Bi2S2ICl (Pmm2) by r²SCAN+D4 → formation energy -0.61 eV atom⁻¹
Al3Cu2Sr2 (#12) by r2SCAN → Sr-4d N(EF) per eV per Sr atom 0.50, Cu-3d N(EF) per eV per Cu atom 0.085, Al-3p N(EF) per eV per Al atom 0.36
gadolinium hexaboride/gallium nitride (000-1) Schottky junction by r²SCAN with HSE06 band edges (remark: this method failed its lab check; 4f levels left out) → n-SBH 0.39 eV, p-SBH 2.76 eV
RbAmCl6 (C2/m) by r²SCAN+rVV10 → E_hull 94 meV/atom, cohesive energy Ec 3.18 eV atom⁻¹, density 3.77 g cm⁻³, DFT+SOC formation energy -1.825 eV atom⁻¹
AuCdO2 (#2) by r2SCAN → average atomic basin volume of cadmium from Bader analysis 14.9 Å^3, average atomic basin volume of gold from Bader analysis 19.7 Å^3, average atomic basin volume of oxygen from Bader analysis 11.6 Å^3
GaSr2SiP (#11), boron-for-silicon substitution (BSi) by HSE06 → acceptor ionization energy (0/-1) 0.32 eV, acceptor level (0/-1) below Ec 0.13 eV
Mn3Cu2CsTe6 (#12) by r²SCAN+rVV10 → Cs 5p orbital occupancy per atom 6.0, centre of gravity of the occupied Cs 5p states with respect to the Fermi energy -9.27 eV, Cu 3d orbital occupancy per atom 9.8, centre of gravity of the occupied Cu 3d states with respect to the Fermi energy -2.86 eV, Mn 3d orbital occupancy per atom 5.4, centre of gravity of the occupied Mn 3d states with respect to the Fermi energy -3.61 eV
BiZr2Sb2 (#127) by r2SCAN → Zr 4d orbital occupancy per atom 3.2, centre of gravity of the occupied Zr 4d states with respect to the Fermi energy -2.21 eV, Bi 6s orbital occupancy per atom 1.7, centre of gravity of the occupied Bi 6s states with respect to the Fermi energy -11.12 eV, Bi 6p orbital occupancy per atom 3.3, centre of gravity of the occupied Bi 6p states with respect to the Fermi energy -2.62 eV
Se0.48S0.26As0.16Te0.1 glass by r²SCAN+rVV10 (remark: a learned potential made the glass) → harmonic heat capacity at 100 K 0.237 J/(g K), harmonic heat capacity at 150 K 0.283 J/(g K), harmonic heat capacity at 200 K 0.307 J/(g K), harmonic heat capacity at 250 K 0.321 J/(g K), harmonic heat capacity at 300 K 0.329 J/(g K), harmonic heat capacity at 400 K 0.338 J/(g K)
Zn5CuAg4 (#123), (110) facet, 8.4 Å thin film by r2SCAN → nearest-neighbor distance averaged over all atoms 2.638 Å, separation of the film's two opposite outermost atomic planes 6.590 Å, shortest interatomic distance d_min 2.482 Å
SiSeS (#154) by r2SCAN → density 1.95 g cm⁻³, energy relative to competing phases 31 meV/atom, cohesive energy Ec 3.99 eV atom⁻¹ [measured: SiSeS (phase not stated): density 2.63 g/cm³ (orthorhombic, shock-synthesised)]
Cu3ReV4As4 (#107) by PBEsol → incompressibility 158 GPa
Ca2LaY5Te8 (P4/mmm) by r²SCAN+rVV10 → calculated energy band gap 0.00 eV
VHfGe (#139) by r2SCAN (remark: metallic, and in good metals electrons carry most of the heat) → bulk/shear modulus ratio 1.59, longitudinal sound velocity 5.09 km s⁻¹, speed of sound (transverse waves) 2.98 km s⁻¹, average acoustic velocity 3.30 km s⁻¹, Debye temperature θD 385 K, κ_min 0.94 W/m·K
AlZnSrBa (#160) by r²SCAN+rVV10 → plasma energy 2.39 eV, rms electron group velocity at EF 3.62 ×10⁵ m/s, product of resistivity and mean free path 34.9 ×10⁻¹⁶ Ω m², smallest principal plasma frequency 1.58 eV, largest principal plasma frequency 2.70 eV, ρλ product along the best axis 28.3 ×10⁻¹⁶ Ω m²
NbCu3Se3S (#160) by r²SCAN + SOC → intrinsic Seebeck coefficient at 900 K 80 μV K⁻¹
C14H18CdO12S2 (#2), n-type carriers by HSE06 + SOC → peak thermoelectric power factor per relaxation time at 300 K 7.2 ×10¹⁰ W/(m K² s), peak thermoelectric power factor per relaxation time at 600 K 11 ×10¹⁰ W/(m K² s), peak thermoelectric power factor per relaxation time at 900 K 12 ×10¹⁰ W/(m K² s)
Pt2FeMo (#139) by r2SCAN → asymmetry parameter η of the Mo EFG tensor 0.00, principal component of the electric field gradient at the iron site 2.61 ×10²¹ V/m², asymmetry parameter η of the Fe EFG tensor 0.00
Ga4Pd5Ca2 (#69) by r2SCAN → Ca-3d N(EF) per eV per Ca atom 0.23, Pd-4d N(EF) per eV per Pd atom 0.22, Ga-4s N(EF) per eV per Ga atom 0.062, Ga-4p N(EF) per eV per Ga atom 0.52
Au2ScCa (#123) by r2SCAN → worst-axis ρ0λ 10.7 ×10⁻¹⁶ Ω m²
C20H13Br2P (#2) by HSE06 → calculated energy band gap 3.75 eV
CdMg2TeO6 (#146), neutral tellurium vacancy defect (VTe), 40 atoms per supercell by r2SCAN → calculated largest energy gap near the Fermi level 1.221 eV, calculated ε(lowest unoccupied) − ε(highest occupied) 0.792 eV
LiAgIn2S4 (I-4) by r2SCAN → density 4.13 g cm⁻³, cohesive energy Ec 3.49 eV atom⁻¹
Be2Er2GeO7 (#113), T/K = 600 by r2SCAN → a-axis phonon thermal conductivity κph 2.4 W/m·K, κ_lat (b axis) 2.4 W/m·K, lattice thermal conductivity along the c axis 2.7 W/m·K
V4BaO6 (#123) by r2SCAN → formation energy -2.61 eV atom⁻¹
CuNbO3 (P21/c), electrons by r²SCAN + SOC (remark: The undoped crystal's own electrons and holes change the coefficient by 10 μV/K or more up to 10¹⁸ per cm³ at 600 K and up to 10¹⁹ at 900 K, and the second set's often at heavier doping and lower temperature too. Those values hang on the gap, and on giving electrons and holes the same relaxation time. r2SCAN usually makes a gap too narrow. HSE06 gives these bands a gap of 1.80 eV) → Seebeck coefficient at 300 K and a carrier concentration of 1e+18 cm⁻³ -553 μV K⁻¹, Seebeck coefficient at 300 K and a carrier concentration of 1e+19 cm⁻³ -356 μV K⁻¹, Seebeck coefficient at 300 K and a carrier concentration of 1e+20 cm⁻³ -176 μV K⁻¹, Seebeck coefficient at 300 K and a carrier concentration of 1e+21 cm⁻³ -82 μV K⁻¹
InAg2Sr3 (#123) by r2SCAN → nearest-neighbour Sr–Ag distance 3.38 Å, nearest-neighbour Sr–In distance 3.50 Å
NaBrO4·H2O (#15) by r²SCAN shifted to the HSE06 gap → n∞ 1.58, electronic dielectric constant 2.48, RI at 589 nm 1.59, double refraction at long wavelengths 0.023, Δn at 589 nm 0.023, νd 51
V3AsO9 (#9) by r2SCAN → first-order pressure coefficient of the electronic gap -218 meV/GPa, calculated dE_g/d ln V 1.83 eV, calculated hydrostatic deformation potential of the lowest direct gap (dE/d ln V) 1.75 eV, modulus of hydrostatic compression 8.4 GPa
V3RbF9 (#191) by HSE06 → calculated spin-resolved band gap (one channel) 8.64 eV
Ir2PdMgO6 (#65) by r2SCAN → plasma energy 1.85 eV, rms electron group velocity at EF 1.86 ×10⁵ m/s, product of resistivity and mean free path 29.8 ×10⁻¹⁶ Ω m², smallest principal plasma frequency 1.31 eV, largest principal plasma frequency 2.22 eV, ρλ product along the best axis 22.6 ×10⁻¹⁶ Ω m²
ZnGeAs2 (Pna21) by SG4 → formation energy -0.08 eV atom⁻¹ [measured: ZnGeAs2 (I-42d): formation enthalpy -0.19 eV/atom]